Q: What does DFT (r2SCAN) give for Ag6Zn3In (P21/m, monoclinic)?
A: The cell volume V (Z = 2) is 334.4 Å³.

Task: estimate the rVV10 result for C10H5ClO3 (P-1, triclinic).
Answer: cell volume V (Z = 2) 405.4 Å³

Q: What does DFT (r2SCAN) give for Ru2NiAl3 (P4/mmm, tetragonal)?
A: The cell volume V (6 atoms) is 76.91 Å³.

Q: What does DFT (r2SCAN) give for Li4PbS3 (R-3m, rhombohedral)?
A: The cell volume V (hexagonal axes, 24 atoms) is 442.1 Å³.

Q: What does DFT-PBEsol give for Ba2Y2O5 (C2/m)?
A: The cell volume V is 307.0 Å³ and the number of formula units Z is 2.

Task: estimate the PET-MAD-S 1.6 (machine-learned potential) result for CaZn5 (F-43m, cubic).
Answer: cell volume V 408.4 Å³ and number of formula units Z 4

Q: What does PET-MAD-S 1.6 (machine-learned potential) give for AlSc2InN4 (P2/m, monoclinic)?
A: The cell volume V is 87.12 Å³, the number of formula units Z is 1 and the volume per atom is 10.89 Å³.

Task: estimate the r2SCAN+D3(BJ) result for C2H7N3S2 (P-1).
Answer: cell volume V (Z = 2) 269.0 Å³ and volume per atom 9.607 Å³

Task: estimate the AM05 result for infinite-layer CaCuO2.
Answer: cell volume V (Z = 1) 46.51 Å³

Q: What does DFT-PBEsol give for Ti5Te4 (I4/m, tetragonal)?
A: The cell volume V is 371.5 Å³ and the number of formula units Z is 2.

Q: What does DFT-PBEsol give for CdZn5Se4S2 (P31m)?
A: The cell volume V (Z = 1) is 266.0 Å³.

Task: estimate the DFT-PBE result for BaRh2Pb2 (I4/mmm, tetragonal).
Answer: cell volume V (10 atoms) 262.4 Å³ and volume per atom 26.24 Å³

Q: What does r2SCAN+rVV10 give for RbAg2AsS4 (I-42m, tetragonal)?
A: The cell volume V (16 atoms) is 380.3 Å³.

Q: What does SevenNet-l3i5 (machine-learned potential) give for Ba2CoMoO6 (Fm-3m, cubic)?
A: The cell volume V (Z = 4) is 552.4 Å³.

Task: estimate the DFT-PBEsol result for Sc3Bi2Te (C2/m, monoclinic) (remark: doubtful: it relaxed to a cell whose proportions differ from the given one's by over 8%).
Answer: cell volume V 307.2 Å³ and number of atoms in the cell 12

Q: What does SevenNet-0+D3(BJ) (machine-learned potential) give for SPF3 (Pnma, orthorhombic) (remark: doubtful: it relaxed to a cell whose proportions differ from the given one's by over 8%)?
A: The cell volume V (20 atoms) is 400.7 Å³.